First-principles data

r²SCAN+rVV10 gives Br₆In₂PrRb (R3, No. 146) (remark: 4f levels left out) a computed bandgap of 3.34 eV.

r²SCAN+rVV10 predicts that Ti6RuGa2 (P-62m) has a computed bandgap of 0.00 eV.

hybrid DFT (HSE06) gives CuMg₆O₈Zn (P4/mmm, No. 123) a computed bandgap of 0.95 eV.

HSE06+D3(BJ) predicts that AuCl₆Zr (P1̄, No. 2) (under biaxial strain of -3% in the (010) plane, other dimensions fixed) has a computed bandgap of 0.00 eV.